DFT results

Ba5Pd2Au (#140)
functional: DFT (r2SCAN)
Pd-site V_zz: -7.20 ×10²¹ V/m²
EFG asymmetry parameter η at the Pd site: 0.32
Pd quadrupolar coupling constant C_Q (absolute value): 115 MHz
highest-frequency Pd NQR line: 33.8 MHz

Li2ZnSiSe4 (#7)
functional: r2SCAN shifted to the HSE06 gap
n(589 nm, E ⊥ ab): 2.34
refractive index n_b at 589 nm: 2.37
refractive index n along [100] at λ = 589 nm: 2.37

MgGa2GeN4 (#121)
functional: Boltzmann equation in r2SCAN
ratio of coherence conductivity κ_c to total lattice thermal conductivity κ_L at 300 K (BTE with the r2SCAN functional): 0.13 %
highest-to-lowest directional ratio of lattice thermal conductivity κ_l at 300 K obtained by solving the BTE with r2SCAN force constants: 1.01
r2SCAN phonon thermal conductivity κ_ph in the direction of poorest heat conduction at 300 K: 91.1 W m-1 K-1
⟨Γ/ω⟩ (phonon BTE, r2SCAN, 300 K): 0.41 %
average lattice thermal conductivity at 300 K from the Boltzmann transport equation with r2SCAN: 91.29 W m-1 K-1

RbLiOsCl6 (#149)
functional: r2SCAN+rVV10
highest-frequency Li NQR line: 0.009 MHz
Cl-site V_zz: 17.7 ×10²¹ V/m²
EFG asymmetry parameter η at the Cl site: 0.22
Cl quadrupolar coupling constant C_Q (absolute value): 34.9 MHz
highest-frequency Cl NQR line: 17.6 MHz

NdMo2SbO9 (#15)
functional: DFT (r2SCAN)
46 component of the elastic stiffness tensor in Voigt notation: 1.1 GPa

ZnMn4Se8 (#216)
functional: r2SCAN + spin-orbit coupling
spin magnetisation: 0.57 T

ordered Sn0.4Si0.4Ge0.2 (#160)
functional: GFN1-xTB (tight binding)
E_mix (ref. Sn2Si3 and Sn2Ge3, both R3m): -79.13 meV atom⁻¹

ZrFe5P3 (Pnma)
functional: DFT (r2SCAN)
D_calc: 7.04 g/cm^3

Nb3VSe10 (#1)
functional: PET-OMat-S (machine-learned potential)
shear modulus (VRH average): 24.06 GPa
Young's modulus (Voigt–Reuss–Hill average): 61.66 GPa
maximum zone-centre phonon frequency ω_max of the modelled cell: 263.4 cm^-1
E_mix (ref. Nb2Se5 and V2Se5, both C2/c): 14.04 meV atom⁻¹
isotropic Poisson ratio (VRH): 0.281
longitudinal wave speed c_L in a polycrystal: 3.758 km s⁻¹

Cu2O3 (#43)
functional: DFT (r2SCAN)
per-axis rms displacement of Cu atoms from equilibrium at 298 K: 0.069 Å
per-axis rms displacement of O atoms from equilibrium at 298 K: 0.080 Å

ordered In0.6Ga0.4As0.4Sb0.6 (#160)
functional: DFT (PBEsol)
ΔE_f: -0.13 eV atom⁻¹

Mg8Ir2In (#12)
functional: DFT (r2SCAN)
44 component of the elastic stiffness tensor in Voigt notation: 16.9 GPa
55 component of the elastic stiffness tensor in Voigt notation: 23.8 GPa
66 component of the elastic stiffness tensor in Voigt notation: 5.5 GPa
15 component of the elastic stiffness tensor in Voigt notation: -8.6 GPa
25 component of the elastic stiffness tensor in Voigt notation: 8.2 GPa
35 component of the elastic stiffness tensor in Voigt notation: -1.8 GPa

La3AgFe4O12 (#6)
functional: r2SCAN+U
calculated bandgap energy: 0.00 eV

InAlCl6 (C2), sheet, 3 layers
functional: HSE06+D3
cleavage energy E_cl: 0.14 J/m2

fcc Pd(110) grown on tetragonal WO3(001), lattice match 2
functional: r2SCAN+rVV10
remark: this method failed a lab check: work of separation
work of separation: 0.815 J/m2

CoSb2O6 (#162)
functional: r2SCAN+U and HSE06
total (electronic + ionic) dielectric constant: 10.2

LaY2As3 (#164)
functional: r2SCAN+rVV10
calculated bandgap energy: 0.00 eV

a-Si0.89Zr0.11O2
functional: r2SCAN with HSE06's shift
remark: a learned potential made the glass
calculated Tauc gap: 6.347 eV
refractive index at 633 nm: 1.531

NbRh2Ir (#123), Mössbauer signal from 193Ir nuclei
functional: DFT (r2SCAN)
Ir isomer shift relative to Ir metal: 0.99 mm/s

Hf2ZrIn3, film with its surfaces parallel to the (010) planes, t_film ≈ 13 Å, surface ∥ parent {110}_tet
functional: DFT (PBEsol)
work function Φ: 3.98 eV

C12H12NO2P (P21)
functional: r2SCAN+rVV10
K_0: 12 GPa

NiInGaO4 (#74)
functional: r2SCAN+U and HSE06
wavenumber of the highest-lying longitudinal polar phonon: 691 cm^-1

InGeF3 (P21/m)
functional: r2SCAN+rVV10
D_calc: 4.48 g/cm^3

AuAlSe2 (#84)
functional: r2SCAN+rVV10
calculated direct band gap: 3.32 eV
calculated E_g^SOC: 2.74 eV

L12 PdCu3 (Pm-3m)
functional: r2SCAN+rVV10
cell length a: 3.657 Å
measured: a = 3.7 Å (L1_2 (AuCu3 type), composition approximate)

tetragonal ZrO2(100) grown on monoclinic ScAl3N4(010) [wurtzite (11-20)]
functional: r2SCAN+rVV10
work of separation: 2.10 J/m2
shortest nearest-neighbor distance across the interface: 1.76 Å
interface dipole potential: -0.812 eV

Mn5C2 (C2/c)
functional: DFT (r2SCAN)
average net Bader charge per Mn atom: 0.61 e
average net Bader charge per C atom: -1.51 e

RhZn2Ga (#194)
functional: PET-OMat-S (machine-learned potential)
ΔE_f: -0.34 eV atom⁻¹

Y3NiAl (#62)
functional: DFT (r2SCAN)
average volume per atom: 24.5 Å³/atom

KTlSn2Cl6 (#15)
functional: r2SCAN+rVV10
average QTAIM atomic volume of K: 20.8 Å³
average QTAIM atomic volume of Tl: 29.7 Å³
average QTAIM atomic volume of Sn: 25.3 Å³
average QTAIM atomic volume of Cl: 31.6 Å³

trigonal SiO2(10-10) on top of monoclinic BiVO4(010)
functional: r2SCAN+rVV10 with HSE06 band edges
valence band offset (SiO2 relative to BiVO4): -1.48 eV
conduction band offset (SiO2 relative to BiVO4): 3.24 eV

Hf8C5 (#166)
functional: G0W0@r2SCAN
τ_e at 2 eV (G₀W₀): 6.0 fs
electron inelastic mean free path λ at 2 eV in the G0W0 approximation: 1.7 nm
electron inelastic mean free path λ at 5 eV in the G0W0 approximation: 0.7 nm
hot-hole lifetime at 2 eV (G0W0): 7.3 fs
hole λ_inel (2 eV, G₀W₀): 1.5 nm